DFT results

tetragonal Rh4IrAl5 [P4/mmm] | DFT-r2SCAN | worst-axis ρ_0λ 23.4 ×10⁻¹⁶ Ω m²
tetragonal MgNiSi [P4/nmm] | DFT-r2SCAN | worst-axis ρ_0λ 11.9 ×10⁻¹⁶ Ω m²
tetragonal Ta2MoPt [P4/mmm] | DFT-r2SCAN | worst-axis ρ_0λ 9.28 ×10⁻¹⁶ Ω m²
monoclinic Ba8In2Bi [C2/m] | DFT-r2SCAN | worst-axis ρ_0λ 113 ×10⁻¹⁶ Ω m² | spin polarisation of the current 82 %
tetragonal BaGe2Te4 [I4/m] | r2SCAN+rVV10 | worst-axis ρ_0λ 62.9 ×10⁻¹⁶ Ω m²
trigonal FeAuSn2 [P-3m1] | DFT-r2SCAN | worst-axis ρ_0λ 21.3 ×10⁻¹⁶ Ω m²
tetragonal Y2Ir3PdGa4 [P-4m2] | DFT-r2SCAN | worst-axis ρ_0λ 27.3 ×10⁻¹⁶ Ω m²
LaPdZn2Al [Imm2] | DFT-r2SCAN | worst-axis ρ_0λ 17.4 ×10⁻¹⁶ Ω m²